Computed values

barium silver titanium sulfide BaAg₂TiS₄ [I222]; HSE06 + spin-orbit coupling; Seebeck coefficient at zero doping and T = 900 K 496 μV/K
orthorhombic SiP₂ [Pbam]; HSE06 + spin-orbit coupling; Seebeck coefficient at zero doping and T = 900 K -588 μV/K
arsenopyrite-type RuSbS; r2SCAN + spin-orbit coupling (remark: The undoped crystal's own electrons and holes change the coefficient by 10 μV/K or more up to 10¹⁹ per cm³ at 900 K, and the second set's often at heavier doping and lower temperature too. Those values hang on the gap, and on giving electrons and holes the same relaxation time. r2SCAN usually makes a gap too narrow. HSE06 gives these bands a gap of 1.49 eV); Seebeck coefficient along the most conductive principal axis at 600 K without doping 480 μV/K; Seebeck coefficient along the most conductive principal axis at 900 K without doping 264 μV/K; intrinsic S at T = 600 K along the principal axis with the second-largest σ 104 μV/K; intrinsic S at T = 900 K along the principal axis with the second-largest σ -25 μV/K; zero-doping Seebeck coefficient at 600 K in the third most conductive principal direction 7 μV/K; zero-doping Seebeck coefficient at 900 K in the third most conductive principal direction 1 μV/K
Sr2MgSbAs [Cmc21]; r2SCAN + spin-orbit coupling; Seebeck coefficient at zero doping and T = 600 K -330 μV/K; Seebeck coefficient at zero doping and T = 900 K -245 μV/K
Bi₄O₄Se₃ [Amm2]; r2SCAN + spin-orbit coupling (remark: The undoped crystal's own electrons and holes change the coefficient by 10 μV/K or more up to 10¹⁹ per cm³ at 600 K and up to 10¹⁹ at 900 K, and the second set's often at heavier doping and lower temperature too. Those values hang on the gap, and on giving electrons and holes the same relaxation time. r2SCAN usually makes a gap too narrow. HSE06 gives these bands a gap of 0.71 eV); Seebeck coefficient at zero doping and T = 300 K 243 μV/K; Seebeck coefficient at zero doping and T = 600 K 139 μV/K; Seebeck coefficient at zero doping and T = 900 K 87 μV/K
RhBi2 [P21/c]; r2SCAN + spin-orbit coupling (remark: The undoped crystal's own electrons and holes change the coefficient by 10 μV/K or more up to 10²⁰ per cm³ at 300 K, up to 10²¹ at 600 K and up to 10²¹ at 900 K, and the second set's often at heavier doping and lower temperature too. Those values, of which some even have their sign reversed, hang on the overlap, and on giving electrons and holes the same relaxation time. HSE06 gives these bands no gap); zero-doping Seebeck coefficient at room temperature in the third most conductive principal direction 61 μV/K; zero-doping Seebeck coefficient at 600 K in the third most conductive principal direction 19 μV/K; zero-doping Seebeck coefficient at 900 K in the third most conductive principal direction -17 μV/K
gold tin arsenide AuSn₂As₃ [Cc]; r2SCAN + spin-orbit coupling (remark: The undoped crystal's own electrons and holes change the coefficient by 10 μV/K or more up to 10²⁰ per cm³ at 300 K, up to 10²⁰ at 600 K and up to 10²¹ at 900 K, and the second set's often at heavier doping and lower temperature too. Those values, of which some even have their sign reversed, hang on the overlap, and on giving electrons and holes the same relaxation time. r2SCAN can close a real gap. HSE06 gives these bands no gap); zero-doping Seebeck coefficient at room temperature in the third most conductive principal direction -26 μV/K; zero-doping Seebeck coefficient at 600 K in the third most conductive principal direction -47 μV/K; zero-doping Seebeck coefficient at 900 K in the third most conductive principal direction -63 μV/K
Sc2Rh5SiB2 [P4/mbm]; HSE06 + spin-orbit coupling; Seebeck coefficient at zero doping and T = 300 K -9 μV/K; Seebeck coefficient at zero doping and T = 600 K -18 μV/K; Seebeck coefficient at zero doping and T = 900 K -25 μV/K
HoAgSn [P63mc]; r2SCAN + spin-orbit coupling (remark: The undoped crystal's own electrons and holes change the coefficient by 10 μV/K or more up to 10²⁰ per cm³ at 300 K, up to 10²⁰ at 600 K and up to 10²¹ at 900 K, and the second set's often at heavier doping and lower temperature too. Those values, of which some even have their sign reversed, hang on the overlap, and on giving electrons and holes the same relaxation time. r2SCAN can close a real gap. In the DFT code and without spin-orbit coupling, HSE06 gives these bands no gap); Seebeck coefficient at zero doping and T = 300 K -14 μV/K; Seebeck coefficient at zero doping and T = 600 K -25 μV/K; Seebeck coefficient at zero doping and T = 900 K -31 μV/K
Cd₅TeS₄ [I4̄m2]; HSE06 + spin-orbit coupling; Seebeck coefficient at zero doping and T = 900 K -414 μV/K
BaAs₂P [C2/m]; HSE06 + spin-orbit coupling; Seebeck coefficient at zero doping and T = 600 K -150 μV/K; Seebeck coefficient at zero doping and T = 900 K -175 μV/K
Ba3SrSi2 [Pmc21]; r2SCAN + spin-orbit coupling (remark: The undoped crystal's own electrons and holes change the coefficient by 10 μV/K or more up to 10¹⁹ per cm³ at 600 K and up to 10²⁰ at 900 K, and the second set's often at heavier doping and lower temperature too. Those values, of which some even have their sign reversed, hang on the gap, and on giving electrons and holes the same relaxation time. r2SCAN usually makes a gap too narrow. HSE06 gives these bands a gap of 0.60 eV); S_c (undoped, 300 K) -410 μV/K; S_c (undoped, 600 K) -185 μV/K; S_c (undoped, 900 K) -167 μV/K
SrCaZnSbAs [Cmc2₁]; r2SCAN + spin-orbit coupling (remark: The undoped crystal's own electrons and holes change the coefficient by 10 μV/K or more up to 10¹⁸ per cm³ at 900 K, and the second set's often at heavier doping and lower temperature too. Those values hang on the gap, and on giving electrons and holes the same relaxation time. r2SCAN usually makes a gap too narrow. HSE06 gives these bands a gap of 0.83 eV); Seebeck coefficient at zero doping and T = 600 K -22 μV/K; Seebeck coefficient at zero doping and T = 900 K -30 μV/K
copper platinum sulfide CuPt₂S₄ [P2/m]; HSE06 + spin-orbit coupling; Seebeck coefficient at zero doping and T = 600 K -72 μV/K; Seebeck coefficient at zero doping and T = 900 K -25 μV/K
HgCd3S4 [P-43m]; HSE06 + spin-orbit coupling; Seebeck coefficient at zero doping and T = 900 K -581 μV/K
niobium bromide NbBr₄ [C2/m]; HSE06 + spin-orbit coupling; Seebeck coefficient at zero doping and T = 900 K -766 μV/K
Zr₂N₂S [P6₃/mmc]; r2SCAN + spin-orbit coupling (remark: The undoped crystal's own electrons and holes change the coefficient by 10 μV/K or more up to 10¹⁸ per cm³ at 900 K, and the second set's often at heavier doping and lower temperature too. Those values hang on the gap, and on giving electrons and holes the same relaxation time. r2SCAN usually makes a gap too narrow. HSE06 gives these bands a gap of 1.43 eV); Seebeck coefficient at zero doping and T = 600 K -109 μV/K
In4GeSb2Te [I-42m]; r2SCAN + spin-orbit coupling (remark: The undoped crystal's own electrons and holes change the coefficient by 10 μV/K or more up to 10¹⁹ per cm³ at 300 K, up to 10¹⁹ at 600 K and up to 10¹⁹ at 900 K, and the second set's often at heavier doping and lower temperature too. Those values, of which some even have their sign reversed, hang on the gap, and on giving electrons and holes the same relaxation time. r2SCAN usually makes a gap too narrow. HSE06 gives these bands a gap of 0.22 eV); thermopower S (undoped, a direction, 300 K) -80 μV/K; thermopower S (undoped, a direction, 600 K) -70 μV/K; thermopower S (undoped, a direction, 900 K) -73 μV/K; S_c (undoped, 300 K) -68 μV/K; S_c (undoped, 600 K) -67 μV/K; S_c (undoped, 900 K) -67 μV/K
Cu₂Ga₂TeSe₃ [C2]; r2SCAN + spin-orbit coupling (remark: The undoped crystal's own electrons and holes change the coefficient by 10 μV/K or more up to 10¹⁸ per cm³ at 600 K and up to 10¹⁹ at 900 K, and the second set's often at heavier doping and lower temperature too. Those values, of which some even have their sign reversed, hang on the gap, and on giving electrons and holes the same relaxation time. r2SCAN usually makes a gap too narrow. HSE06 gives these bands a gap of 1.22 eV); zero-doping Seebeck coefficient at room temperature in the third most conductive principal direction -682 μV/K; zero-doping Seebeck coefficient at 600 K in the third most conductive principal direction -329 μV/K; zero-doping Seebeck coefficient at 900 K in the third most conductive principal direction -212 μV/K
Zn₂Sn₂AsP₃ [C2]; HSE06 + spin-orbit coupling; Seebeck coefficient along the most conductive principal axis at 900 K without doping -320 μV/K; intrinsic S at T = 900 K along the principal axis with the second-largest σ -396 μV/K; zero-doping Seebeck coefficient at 900 K in the third most conductive principal direction -465 μV/K
Pt₂TeSe₃ [C2/m]; r2SCAN + spin-orbit coupling (remark: The undoped crystal's own electrons and holes change the coefficient by 10 μV/K or more up to 10²⁰ per cm³ at 300 K, up to 10²⁰ at 600 K and up to 10²¹ at 900 K, and the second set's often at heavier doping and lower temperature too. Those values, of which some even have their sign reversed, hang on the gap, and on giving electrons and holes the same relaxation time. r2SCAN usually makes a gap too narrow. HSE06 gives these bands a gap of 0.30 eV); Seebeck coefficient along the most conductive principal axis at room temperature without doping -171 μV/K; Seebeck coefficient along the most conductive principal axis at 600 K without doping -114 μV/K; Seebeck coefficient along the most conductive principal axis at 900 K without doping -95 μV/K; intrinsic S at room temperature along the principal axis with the second-largest σ -52 μV/K; intrinsic S at T = 600 K along the principal axis with the second-largest σ -70 μV/K; intrinsic S at T = 900 K along the principal axis with the second-largest σ -93 μV/K
LaS2 [Pnma]; HSE06 + spin-orbit coupling; Seebeck coefficient at zero doping and T = 900 K -234 μV/K
ScB₂C₂ [Pbam]; r2SCAN + spin-orbit coupling (remark: The undoped crystal's own electrons and holes change the coefficient by 10 μV/K or more up to 10²¹ per cm³ at 300 K, up to 10²¹ at 600 K and up to 10²¹ at 900 K, and the second set's often at heavier doping and lower temperature too. Those values, of which some even have their sign reversed, hang on the overlap, and on giving electrons and holes the same relaxation time. r2SCAN can close a real gap); thermopower S (undoped, a direction, 300 K) -1 μV/K; intrinsic Seebeck coefficient along the b axis at room temperature -3 μV/K; intrinsic Seebeck coefficient along the b axis at 600 K -5 μV/K
SrMg2As2 [P-3m1]; HSE06 + spin-orbit coupling; Seebeck coefficient at zero doping and T = 900 K -367 μV/K